Computed values

When rhombohedral lithium titanium sulfide Li4Ti3S8 (R-3m) is calculated with r²SCAN, the field gradient Vzz (Ti) is 2.31 ×10²¹ V/m², the field gradient's asymmetry (Ti) is 0.26, the quadrupole coupling size (Ti) is 13.8 MHz and the highest NQR line (Ti) is 2.93 MHz. We ran r2SCAN+rVV10 on monoclinic SnGe2F6 (C2/c) and found that its field gradient Vzz (Sn) is -13.5 ×10²¹ V/m², its field gradient's asymmetry (Sn) is 0.78, its field gradient Vzz (Ge) is -19.3 ×10²¹ V/m², its field gradient's asymmetry (Ge) is 0.43, its quadrupole coupling size (Ge) is 91.4 MHz and its highest NQR line (Ge) is 15.0 MHz. When monoclinic RbOH·3H2O (P21/c) is calculated with r2SCAN+rVV10, the field gradient Vzz (Rb) is 2.68 ×10²¹ V/m², the field gradient's asymmetry (Rb) is 0.83, the quadrupole coupling size (Rb) is 8.66 MHz and the highest NQR line (Rb) is 4.80 MHz. We ran r2SCAN+U on rhombohedral scandium plutonium oxide ScPuO4 (R-3m) and found that its field gradient Vzz (Sc) is -4.09 ×10²¹ V/m², its field gradient's asymmetry (Sc) is 0.00, its quadrupole coupling size (Sc) is 21.8 MHz and its highest NQR line (Sc) is 4.66 MHz. We ran r2SCAN+rVV10 on tetragonal Ba2PoF2 (I4/mmm) and found that its field gradient Vzz (Ba) is 5.38 ×10²¹ V/m², its field gradient's asymmetry (Ba) is 0.00, its quadrupole coupling size (Ba) is 30.7 MHz, its highest NQR line (Ba) is 15.3 MHz, its field gradient Vzz (Po) is 6.88 ×10²¹ V/m² and its field gradient's asymmetry (Po) is 0.00. We ran r²SCAN on monoclinic europium gallium phosphide Eu3Ga2P4 (C2/c) and found that its field gradient Vzz (Ga) is 1.25 ×10²¹ V/m², its field gradient's asymmetry (Ga) is 0.87, its quadrupole coupling size (Ga) is 5.16 MHz and its highest NQR line (Ga) is 2.89 MHz. When orthorhombic potassium zinc neptunium selenide KZnNpSe3 (Cmcm) is calculated with r2SCAN+rVV10, the field gradient Vzz (K) is -0.30 ×10²¹ V/m², the field gradient's asymmetry (K) is 0.24, the quadrupole coupling size (K) is 0.439 MHz, the highest NQR line (K) is 0.221 MHz, the field gradient Vzz (Zn) is -4.11 ×10²¹ V/m² and the field gradient's asymmetry (Zn) is 0.35. When cubic FeC4PH12Br4 (F-43m) is calculated with r2SCAN+rVV10, the field gradient Vzz (H) is 2.76 ×10²¹ V/m², the field gradient's asymmetry (H) is 0.03, the quadrupole coupling size (H) is 0.190 MHz, the highest NQR line (H) is 0.144 MHz, the field gradient Vzz (Br) is 19.6 ×10²¹ V/m² and the field gradient's asymmetry (Br) is 0.01. We ran r²SCAN on Ba2CaAu3Sn4 (P-4m2) and found that its field gradient Vzz (Ba) is 7.46 ×10²¹ V/m², its field gradient's asymmetry (Ba) is 0.37, its quadrupole coupling size (Ba) is 42.6 MHz, its highest NQR line (Ba) is 21.8 MHz, its field gradient Vzz (Ca) is -1.15 ×10²¹ V/m² and its field gradient's asymmetry (Ca) is 0.00. When orthorhombic Tl5SbSe4Cl2 (Amm2) is calculated with r2SCAN+rVV10, the field gradient Vzz (Sb) is -1.47 ×10²¹ V/m², the field gradient's asymmetry (Sb) is 0.08, the quadrupole coupling size (Sb) is 19.3 MHz, the highest NQR line (Sb) is 5.79 MHz, the field gradient Vzz (Cl) is -2.17 ×10²¹ V/m² and the field gradient's asymmetry (Cl) is 0.12. When SnMoO2 (P2/c) is calculated with r2SCAN+U+rVV10, the field gradient Vzz (O) is 1.36 ×10²¹ V/m², the field gradient's asymmetry (O) is 0.35, the quadrupole coupling size (O) is 0.842 MHz and the highest NQR line (O) is 0.247 MHz. When orthorhombic KPuTeCl2 (Cmcm) is calculated with r2SCAN+rVV10, the field gradient Vzz (Cl) is 3.29 ×10²¹ V/m², the field gradient's asymmetry (Cl) is 0.22, the quadrupole coupling size (Cl) is 6.50 MHz and the highest NQR line (Cl) is 3.28 MHz. We ran r²SCAN on monoclinic sodium uranium tin sulfide Na3USn2S6 (C2/m) and found that its field gradient Vzz (Sn) is 0.30 ×10²¹ V/m² and its field gradient's asymmetry (Sn) is 0.62. We ran r²SCAN on LaMgZn11 (C2/m) and found that its field gradient Vzz (La) is 4.28 ×10²¹ V/m², its field gradient's asymmetry (La) is 0.04, its quadrupole coupling size (La) is 21.3 MHz, its highest NQR line (La) is 4.57 MHz, its field gradient Vzz (Mg) is 0.65 ×10²¹ V/m² and its field gradient's asymmetry (Mg) is 0.23. We ran r²SCAN on monoclinic nickel zinc arsenide Ni2ZnAs (P21/c) and found that its field gradient Vzz (Zn) is 4.23 ×10²¹ V/m², its field gradient's asymmetry (Zn) is 0.28, its quadrupole coupling size (Zn) is 12.5 MHz, its highest NQR line (Zn) is 3.69 MHz, its field gradient Vzz (As) is 8.56 ×10²¹ V/m² and its field gradient's asymmetry (As) is 0.85. When monoclinic magnesium titanium tantalum nitride Mg2TiTa2N6 (C2/m) is calculated with r²SCAN, the field gradient Vzz (Mg) is -0.68 ×10²¹ V/m², the field gradient's asymmetry (Mg) is 0.32, the quadrupole coupling size (Mg) is 3.28 MHz, the highest NQR line (Mg) is 0.966 MHz, the field gradient Vzz (Ti) is -6.14 ×10²¹ V/m² and the field gradient's asymmetry (Ti) is 0.14.